DFT results

NiSb2 [Pa-3] by a learned potential, harmonic, on a structure that the potential relaxed and DFT didn't -> MLIP-predicted lowest ω_opt(Γ) (< 0 if imaginary) 71 1/cm, ω_max(Γ) (MLIP, no LO-TO splitting) 242 1/cm, lowest phonon frequency at cell-doubling wavevectors from a machine-learning potential (negative if imaginary) 52 1/cm, largest imaginary phonon frequency from a machine-learning potential (given as negative, 0 if none) 0 1/cm, highest phonon wavenumber calculated with a machine-learning force field 242 1/cm, average vibrational frequency calculated with a machine-learned force field 155 1/cm
rock-salt LaO by r²SCAN with the coupling to phonons -> r2SCAN Sommerfeld coefficient 5.20 mJ/(mol K²)
RhB [P63/mmc] by time-dependent LDA -> main peak position of the TDDFT energy-loss function 28.8 eV
Y2Co3Ru3B4 [P2/m] by DFT-r2SCAN -> calculated band gap 0.00 eV
NaSrPt2H6 [P4/mmm] by DFT-r2SCAN -> V/N 10.3 Å³ per atom
KNaLi2Se2 [P4mm], neutral K-on-Na antisite, 24-atom cell, from the pure elements by AM05 (remark: doubtful: it includes the strain energy of another functional's geometry) -> defect formation enthalpy ΔHf -0.23 eV
LiYO2 [R-3m] by DFT-r2SCAN -> net spin moment 0.00 μB per atom
La8Ni4Al4I3 [P-6m2] by DFT-r2SCAN (remark: the magnetic order is undecided) -> maximum local magnetic moment 0.07 Bohr magnetons, saturation magnetic polarisation Js 0.00 T, modulus of the electron spin polarization P(EF) 2 %, ferromagnetic stabilization energy relative to the lowest competing magnetic order 4 meV per magnetic atom